Computed values

* MgBeS2 [Pna21]: DD-r2SCANH excess of the least direct gap over the band gap by DD-r2SCANH 0.17 eV
* Mg2ZnF6 [P42/mnm]: DD-r2SCANH with spin-orbit coupling excess of the least direct gap over the band gap by DD-r2SCANH 0.25 eV